Simulation summary

r2SCAN+rVV10 run on Bi2MgTe4 (space group Fd-3m) finished: cell volume = 2021 Å³, number of atoms in the cell = 56